r2SCAN+SOC gives SnIrS in #14 (remark: The undoped crystal's own electrons and holes change the coefficient by 10 μV/K or more up to 10¹⁹ per cm³ at 600 K and up to 10¹⁹ at 900 K, and the second set's often at heavier doping and lower temperature too. Those values hang on the gap, and on giving electrons and holes the same relaxation time. r2SCAN usually makes a gap too narrow. HSE06 gives these bands a gap of 0.70 eV) a thermopower S (undoped, T = 300 K) of 123 uV/K, a thermopower S (undoped, T = 600 K) of 78 uV/K and a thermopower S (undoped, T = 900 K) of 58 uV/K.